BaSrPdO4 (I4mm)
functional: DFT (r2SCAN)
unit-cell volume (Z = 2): 205.4 Å³

KORb (P4₂/mmc)
functional: PET-OMAD-S+D3(BJ) (machine-learned potential)
conventional cell volume: 131.4 Å³
number of atoms in the cell: 6